{"compound": "ScZr₃Rh₁₂", "space_group": "P4/mmm, no. 123", "method": "DFT-r2SCAN", "scandium electric field gradient (Vzz) [×10²¹ V/m²]": 0.13, "asymmetry parameter of the electric field gradient at Sc": 0.00, "absolute value of the nuclear quadrupole coupling constant of scandium [MHz]": 0.669, "highest NQR transition frequency for Sc [MHz]": 0.143}
{"compound": "platinum disulfide (PtS₂)", "space_group": "P2₁/c, no. 14", "method": "r2SCAN+rVV10", "shortest S–S distance [Å]": 2.13, "nearest-neighbour bond length d(Pt–S) [Å]": 2.31}
{"compound": "Ge/GaAs0.875P0.125 on Ge(110)", "method": "HSE06 + spin-orbit coupling", "remark": "this method failed a lab check: barrier for electrons", "conduction band offset ΔEc (positive if lower in Ge) [eV]": 0.054}
{"compound": "Ba₅Dy₈Zn₄O₂₁", "space_group": "I4/m, no. 87", "method": "DFT-r2SCAN", "remark": "without LO-TO splitting", "highest phonon wavenumber at q = 0 (without LO–TO splitting) [1/cm]": 600}
{"compound": "La₂Zn₁₅Al₂", "space_group": "R3̄m, no. 166", "method": "DFT-r2SCAN", "R(450 nm) [%]": 70, "R(550 nm) [%]": 70, "R(633 nm) [%]": 67, "R(650 nm) [%]": 67}
{"compound": "PdZn₅", "space_group": "Pmmn, no. 59", "method": "DFT-r2SCAN", "4d orbital population per Pd atom (occupied states)": 9.6, "barycentre of the filled part of the Pd 4d band referenced to the Fermi energy [eV]": -3.64, "3d orbital population per Zn atom (occupied states)": 10, "barycentre of the filled part of the Zn 3d band referenced to the Fermi energy [eV]": -7.95}
{"compound": "CaCu₄Al₈", "space_group": "I4/mmm, no. 139", "method": "DFT-r2SCAN", "nearest-neighbour bond length d(Cu–Al) [Å]": 2.55, "shortest Al–Al distance [Å]": 2.67, "nearest-neighbour bond length d(Ca–Al) [Å]": 3.05}
{"compound": "Sr₂MnAsO₆", "space_group": "I4/m, no. 87", "method": "r2SCAN+U", "elastic constant C16 [GPa]": 0.4}
{"compound": "sphalerite zinc selenide", "system": "uniaxially strained by +3% along [001], zero transverse strain", "method": "DFT (LDA)", "theoretical direct band gap [eV]": 1.095, "experimental value": "unstrained ZnSe (F-43m): band gap = 2.58 eV (298 K)"}
{"compound": "Sc₄GaGeO", "space_group": "Cmcm, no. 63", "method": "DFT-r2SCAN", "nearest-neighbour bond length d(Sc–O) [Å]": 2.09, "nearest-neighbour bond length d(Sc–Ga) [Å]": 2.81, "nearest-neighbour bond length d(Sc–Ge) [Å]": 2.81}
{"compound": "Ag2SnGeBr6", "space_group": "R3", "system": "-3% uniaxial strain along [0001]", "method": "DFT-PBEsol", "min. optical phonon freq. at Γ (imag. as negative) [1/cm]": 31.75}
{"compound": "Sc6C2AsSe3", "space_group": "C2/m", "method": "DFT-r2SCAN", "formation energy from the elements [eV per atom]": -1.49}
{"compound": "Rh₃Bi₂S₂", "space_group": "C2/m, no. 12", "method": "DFT-r2SCAN", "C_abs/V of a small sphere in water (400–700 nm) [μm²/μm³]": 13, "C_abs/V of a small sphere in water (700–1350 nm) [μm²/μm³]": 4.6}
{"compound": "Ba2Cu2FeF12", "space_group": "P-1", "method": "r2SCAN+U", "ΔE_hull [meV per atom]": 0.0, "ρ [g/cm3]": 5.04}
{"compound": "SrPbSnBr₆", "space_group": "P4₂nm, no. 102", "method": "r2SCAN+rVV10", "formation energy from the elements [eV per atom]": -1.37}
{"compound": "MgZnO₂", "space_group": "Pmn2₁, no. 31", "method": "RS-DDH", "theoretical electronic band gap [eV]": 4.60, "experimental value": "Mg0.5Zn0.5O (alloy): band gap = 4.5 eV (film)"}
{"compound": "Pt2Ir3Al5", "space_group": "P4/mmm", "method": "DFT (LDA)", "theoretical electronic band gap [eV]": 0.00}
{"compound": "LaPd₂In", "space_group": "P6₃/mmc, no. 194", "system": "neutral V_Pd, at the Pd-rich extreme", "method": "DFT-r2SCAN", "energy of formation [eV]": 1.40}
{"compound": "BaMnSi", "space_group": "Cmcm", "method": "r2SCAN+rVV10", "magnetic moment per atom [μ_B/atom]": 0.00}
{"compound": "h-tungsten trioxide", "space_group": "P6₃/mcm, no. 193", "system": "mobile electrons", "method": "r2SCAN + spin-orbit coupling", "highest power factor normalised by the relaxation time at 300 K [×10¹⁰ W/(m K² s)]": 10, "highest power factor normalised by the relaxation time at 600 K [×10¹⁰ W/(m K² s)]": 27, "highest power factor normalised by the relaxation time at 900 K [×10¹⁰ W/(m K² s)]": 44}
{"compound": "Ta3W2Ru", "space_group": "Cmmm", "method": "PET-OMat-S (machine-learned potential)", "volume per atom [A^3/atom]": 16.7}
{"compound": "Ru₅CuAl₆", "space_group": "Immm, no. 71", "method": "DFT-r2SCAN", "average QTAIM atomic volume of Ru [Å³]": 22.5, "average QTAIM atomic volume of Cu [Å³]": 14.5, "average QTAIM atomic volume of Al [Å³]": 5.2}
{"compound": "Cs2ZnV3F12", "space_group": "R-3m", "method": "r2SCAN+U", "net magnetization [T]": 0.29, "spin polarization ratio at the Fermi level [%]": 100}
{"compound": "PdAuBi6", "space_group": "R-3", "method": "r2SCAN+rVV10", "nearest-neighbour bond length d(Pd–Bi) [Å]": 2.78, "nearest-neighbour bond length d(Au–Bi) [Å]": 2.89}